First-principles data

When LaMnSe3 [Pnma] is calculated with r2SCAN meta-GGA, the site moments (La) is 0.03 μB and the site moments (Mn) is 3.98 μB.

When RhNi2La [R-3m, #166] is calculated with r2SCAN meta-GGA, the site moments (Ni) is 0.41 μB.